DFT results

Compound & Symmetry & Theory & Result \\
\hline
Cs₆Au₂HCl₃ & C2/m & r²SCAN+rVV10 & m_e* (DOS) 0.50 m_0; electron effective density of states (Nc) at 300 K 8.8e+18 per cm³; energy separation between the two lowest conduction bands 0.43 eV; hole effective mass 42 m_0; density of states effective mass of holes 14 m_0; effective density of states in the valence band at 300 K 1.2e+21 per cm³ \\
cesium yttrium manganese iodide (CsYMnI₆) & P312 & r²SCAN+U+rVV10 & m_e* (DOS) 1.0 m_0; electron effective density of states (Nc) at 300 K 2.5e+19 per cm³; splitting between the lowest CB and the next like-spin CB 0.42 eV; spin splitting between the conduction band edges 0.14 eV; hole effective mass 3.9 m_0; density of states effective mass of holes 4.6 m_0 \\
Ba3(BH4)3(BO3) & Cmc21 & r²SCAN & m_e* (DOS) 0.80 m_0; electron effective density of states (Nc) at 300 K 1.8e+19 per cm³; energy separation between the two lowest conduction bands 0.29 eV; hole effective mass 3.8 m_0; density of states effective mass of holes 3.4 m_0; effective density of states in the valence band at 300 K 1.6e+20 per cm³ \\
magnesium hafnium molybdenum oxide (MgHfMoO₆) & P4₂nm & r²SCAN & m_e* (DOS) 6.0 m_0; electron effective density of states (Nc) at 300 K 3.7e+20 per cm³; energy separation between the two lowest conduction bands 0.04 eV; hole effective mass 2.1 m_0; density of states effective mass of holes 2.2 m_0; effective density of states in the valence band at 300 K 7.9e+19 per cm³ \\
BaCaBe₂(BO₃)₂F₂ & P3̄c1 & r²SCAN & m_e* (DOS) 0.58 m_0; electron effective density of states (Nc) at 300 K 1.1e+19 per cm³; energy separation between the two lowest conduction bands 0.44 eV; hole effective mass 3.7 m_0; density of states effective mass of holes 8.9 m_0; effective density of states in the valence band at 300 K 6.7e+20 per cm³ \\
silver lead aluminum fluoride (Ag₂PbAlF₈) & P1̄ & r²SCAN & m_e* (DOS) 5.5 m_0; electron effective density of states (Nc) at 300 K 3.3e+20 per cm³; splitting between the lowest CB and the next like-spin CB 2.93 eV; spin splitting between the conduction band edges 2.92 eV; hole effective mass 4.4 m_0; density of states effective mass of holes 3.9 m_0 \\
calcium manganese oxide (Ca₂Mn₂O₇) & P1̄ & r²SCAN+U & m_e* (DOS) 11 m_0; electron effective density of states (Nc) at 300 K 9.2e+20 per cm³; splitting between the lowest CB and the next like-spin CB 0.22 eV; hole effective mass 20 m_0; density of states effective mass of holes 16 m_0; effective density of states in the valence band at 300 K 1.6e+21 per cm³ \\
PON₃F₂ & P1̄ & r²SCAN+rVV10 & m_e* (DOS) 13 m_0; electron effective density of states (Nc) at 300 K 1.2e+21 per cm³; energy separation between the two lowest conduction bands 0.00 eV; hole effective mass 8.7 m_0; density of states effective mass of holes 9.0 m_0; effective density of states in the valence band at 300 K 6.8e+20 per cm³ \\
lithium ruthenium hydride (Li₂RuH₆) & Immm & r²SCAN & m_e* (DOS) 0.75 m_0; electron effective density of states (Nc) at 300 K 1.6e+19 per cm³; energy separation between the two lowest conduction bands 2.91 eV; hole effective mass 2.8 m_0; density of states effective mass of holes 12 m_0; effective density of states in the valence band at 300 K 1e+21 per cm³ \\
manganese titanium oxide (Mn₃Ti₅O₁₆) & Cm & r²SCAN+U & m_e* (DOS) 7.4 m_0; electron effective density of states (Nc) at 300 K 5.1e+20 per cm³; splitting between the lowest CB and the next like-spin CB 0.00 eV; hole effective mass 14 m_0; density of states effective mass of holes 9.1 m_0; effective density of states in the valence band at 300 K 6.8e+20 per cm³ \\
AmAt2·2H2O & C2/c & r²SCAN & m_e* (DOS) 0.12 m_0; electron effective density of states (Nc) at 300 K 1.1e+18 per cm³; splitting between the lowest CB and the next like-spin CB 1.31 eV; spin splitting between the conduction band edges 0.44 eV; density of states effective mass of holes 18 m_0; effective density of states in the valence band at 300 K 2e+21 per cm³ \\
hexagonal WSi₂ & - & r²SCAN & m_e* (DOS) 0.79 m_0; electron effective density of states (Nc) at 300 K 1.8e+19 per cm³; energy separation between the two lowest conduction bands 0.73 eV; hole effective mass 0.48 m_0; density of states effective mass of holes 0.99 m_0; effective density of states in the valence band at 300 K 2.5e+19 per cm³ \\
cesium yttrium neptunium sulfide (Cs₃Y₂NpS₆) & C2/m & r²SCAN+rVV10 & m_e* (DOS) 1.2 m_0; electron effective density of states (Nc) at 300 K 3.2e+19 per cm³; splitting between the lowest CB and the next like-spin CB 0.27 eV; hole effective mass 10 m_0; density of states effective mass of holes 8.5 m_0; effective density of states in the valence band at 300 K 6.2e+20 per cm³ \\
Gd₂Ge₂O₇ & C2/m & r²SCAN & m_e* (DOS) 0.48 m_0; electron effective density of states (Nc) at 300 K 8.4e+18 per cm³; splitting between the lowest CB and the next like-spin CB 0.53 eV; hole effective mass 3.5 m_0; density of states effective mass of holes 5.5 m_0; effective density of states in the valence band at 300 K 3.3e+20 per cm³ \\
InF & Aem2 & r²SCAN+rVV10 & m_e* (DOS) 1.0 m_0; electron effective density of states (Nc) at 300 K 2.7e+19 per cm³; energy separation between the two lowest conduction bands 1.16 eV; hole effective mass 0.64 m_0; density of states effective mass of holes 0.93 m_0; effective density of states in the valence band at 300 K 2.2e+19 per cm³ \\
Na₄NiSeO₆ & C2 & r²SCAN+U & m_e* (DOS) 0.51 m_0; electron effective density of states (Nc) at 300 K 9.2e+18 per cm³; splitting between the lowest CB and the next like-spin CB 1.06 eV; hole effective mass 17 m_0; density of states effective mass of holes 18 m_0; effective density of states in the valence band at 300 K 1.9e+21 per cm³ \\
Rb2LiVCl6 & C2/m & r²SCAN+U & m_e* (DOS) 5.5 m_0; electron effective density of states (Nc) at 300 K 3.2e+20 per cm³; splitting between the lowest CB and the next like-spin CB 0.14 eV; spin splitting between the conduction band edges 1.20 eV; hole effective mass 9.2 m_0; density of states effective mass of holes 4.1 m_0 \\
potassium bismuth magnesium iodide (KBiMgI₆) & P312 & r²SCAN+rVV10 & m_e* (DOS) 1.8 m_0; electron effective density of states (Nc) at 300 K 6.2e+19 per cm³; energy separation between the two lowest conduction bands 0.20 eV; hole effective mass 4.1 m_0; density of states effective mass of holes 8.9 m_0; effective density of states in the valence band at 300 K 6.6e+20 per cm³ \\
ErMoO₄F & P2₁/c & r²SCAN & m_e* (DOS) 6.4 m_0; electron effective density of states (Nc) at 300 K 4.1e+20 per cm³; energy separation between the two lowest conduction bands 0.00 eV; hole effective mass 3.3 m_0; density of states effective mass of holes 4.3 m_0; effective density of states in the valence band at 300 K 2.2e+20 per cm³ \\
Tl₂Hg(SeO₃)₂ & R3̄m & r²SCAN & m_e* (DOS) 1.5 m_0; electron effective density of states (Nc) at 300 K 4.6e+19 per cm³; energy separation between the two lowest conduction bands 1.19 eV; hole effective mass 1.8 m_0; density of states effective mass of holes 4.0 m_0; effective density of states in the valence band at 300 K 2e+20 per cm³ \\
BaMo(BO3)2 & P-1 & r²SCAN+U & m_e* (DOS) 5.0 m_0; electron effective density of states (Nc) at 300 K 2.8e+20 per cm³; splitting between the lowest CB and the next like-spin CB 1.12 eV; hole effective mass 5.9 m_0; density of states effective mass of holes 11 m_0; effective density of states in the valence band at 300 K 9.2e+20 per cm³ \\
rubidium technetium iodide (Rb₂TcI₆) & Fm3̄m & r²SCAN+rVV10 & m_e* (DOS) 2.0 m_0; electron effective density of states (Nc) at 300 K 6.8e+19 per cm³; splitting between the lowest CB and the next like-spin CB 0.16 eV; hole effective mass 1.0 m_0; density of states effective mass of holes 3.0 m_0; effective density of states in the valence band at 300 K 1.3e+20 per cm³ \\
K2PuSe3 & C2/m & r²SCAN+rVV10 & m_e* (DOS) 7.5 m_0; electron effective density of states (Nc) at 300 K 5.1e+20 per cm³; splitting between the lowest CB and the next like-spin CB 0.02 eV; hole effective mass 5.7 m_0; density of states effective mass of holes 6.8 m_0; effective density of states in the valence band at 300 K 4.4e+20 per cm³ \\
yttrium cadmium indium chloride (YCdInCl₆) & P3̄1c & r²SCAN+rVV10 & m_e* (DOS) 0.76 m_0; electron effective density of states (Nc) at 300 K 1.7e+19 per cm³; energy separation between the two lowest conduction bands 0.12 eV; hole effective mass 1.3 m_0; density of states effective mass of holes 2.3 m_0; effective density of states in the valence band at 300 K 8.9e+19 per cm³ \\
rubidium beryllium scandium telluride (RbBeScTe₃) & Cmcm & r²SCAN+rVV10 & m_e* (DOS) 1.1 m_0; electron effective density of states (Nc) at 300 K 2.8e+19 per cm³; energy separation between the two lowest conduction bands 0.13 eV; hole effective mass 0.37 m_0; density of states effective mass of holes 0.66 m_0; effective density of states in the valence band at 300 K 1.4e+19 per cm³ \\
Ag₂SbBS₄ & Pmn2₁ & r²SCAN & m_e* (DOS) 1.3 m_0; electron effective density of states (Nc) at 300 K 3.6e+19 per cm³; energy separation between the two lowest conduction bands 0.08 eV; hole effective mass 0.82 m_0; density of states effective mass of holes 1.4 m_0; effective density of states in the valence band at 300 K 4.1e+19 per cm³ \\
C₁₆H₁₈ & C2/c & r²SCAN+rVV10 & m_e* (DOS) 3.1 m_0; electron effective density of states (Nc) at 300 K 1.4e+20 per cm³; energy separation between the two lowest conduction bands 0.00 eV; hole effective mass 26 m_0; density of states effective mass of holes 22 m_0; effective density of states in the valence band at 300 K 2.5e+21 per cm³ \\
CdMoO₂(PO₄) & P2₁/c & r²SCAN+U & m_e* (DOS) 18 m_0; electron effective density of states (Nc) at 300 K 1.9e+21 per cm³; splitting between the lowest CB and the next like-spin CB 0.08 eV; hole effective mass 29 m_0; density of states effective mass of holes 12 m_0; effective density of states in the valence band at 300 K 1e+21 per cm³ \\
C₄H₆N₄O₈ & P1̄ & r²SCAN+rVV10 & m_e* (DOS) 9.5 m_0; electron effective density of states (Nc) at 300 K 7.4e+20 per cm³; energy separation between the two lowest conduction bands 0.01 eV; hole effective mass 13 m_0; density of states effective mass of holes 11 m_0; effective density of states in the valence band at 300 K 9e+20 per cm³ \\
sodium copper manganese telluride (NaCuMnTe₂) & P3m1 & r²SCAN+rVV10 & m_e* (DOS) 3.2 m_0; electron effective density of states (Nc) at 300 K 1.4e+20 per cm³; splitting between the lowest CB and the next like-spin CB 0.00 eV; hole effective mass 0.59 m_0; density of states effective mass of holes 1.0 m_0; effective density of states in the valence band at 300 K 2.5e+19 per cm³ \\
zirconium oxide (ZrO₂) & Pnma & r²SCAN & m_e* (DOS) 1.2 m_0; electron effective density of states (Nc) at 300 K 3.2e+19 per cm³; energy separation between the two lowest conduction bands 0.27 eV; hole effective mass 1.7 m_0; density of states effective mass of holes 2.8 m_0; effective density of states in the valence band at 300 K 1.1e+20 per cm³ \\
barium lanthanum gold selenide (BaLaAuSe₃) & P2₁/m & r²SCAN+rVV10 & m_e* (DOS) 0.56 m_0; electron effective density of states (Nc) at 300 K 1.1e+19 per cm³; energy separation between the two lowest conduction bands 0.10 eV; hole effective mass 1.0 m_0; density of states effective mass of holes 2.9 m_0; effective density of states in the valence band at 300 K 1.2e+20 per cm³ \\